DFT results

When tetragonal Ba2TiSnO6 (space group P4/mmm) is calculated with r²SCAN, the cell volume V is 135.4 Å³ and the number of atoms in the cell is 10.
We ran PBEsol on NbW2Al (space group I4/mmm) and found that its volume of the conventional unit cell (Z = 2) is 126.2 Å³.
When rhombohedral CsRuO3(ClO3) (space group R-3m) is calculated with r²SCAN, the unit cell volume (hexagonal axes, Z = 6) is 1061 Å³.
When 1T-silicon ditelluride (space group P-3m1) is calculated with r²SCAN+D4, the volume of the unit cell (3 atoms) is 84.30 Å³.
When HfNi4Hg (space group F-43m) is calculated with LDA, the volume of the unit cell is 301.9 Å³ and the number of formula units Z is 4.
We ran r²SCAN on hexagonal LiB (lithium monoboride) (space group P6_3/mmc) and found that its unit cell volume is 43.13 Å³, its number of atoms in the cell is 4 and its volume per atom is 10.78 Å³.
We ran LDA on trigonal SrCd2As2 (space group P-3m1) and found that its volume of the conventional unit cell (5 atoms) is 121.4 Å³ and its volume per atom is 24.28 Å³.
When monoclinic Ta3NbNi4Si4 (space group Pm) is calculated with PBEsol, the unit cell volume is 158.0 Å³, the number of formula units Z is 1 and the volume per atom is 13.17 Å³.